r²SCAN predicts that Hf$_2$CrPt (space group P4/mmm) has a unit cell volume (4 atoms) of 69.10 Å³ and a volume per atom of 17.27 Å³.